Simulation summary

strontium nitride chloride in #166 | r2SCAN+rVV10 | total magnetic moment: 0.00 μB per formula unit